Simulation summary

Formula & Symmetry & Method & Formation energy from the elements [eV/atom] \\
\hline
Rb10Li4Fe5O20 & Cmc21, no. 36 & r²SCAN+U & -1.5 \\
CsRbSe & I4/m, no. 87 & r²SCAN+rVV10 & -1.2 \\